DFT results

Formula & Symmetry & Theory & Result \\
\hline
Be$_{4}$CdSe$_{5}$ & #156 & HSE06 hybrid DFT & unit cell volume 382.1 Å³; number of atoms in the cell 20; volume per atom 19.10 Å³ \\
WC-type vanadium nitride & - & MACE-MPA-0 (machine-learned potential) & unit cell volume 17.51 Å³; number of atoms in the cell 2 \\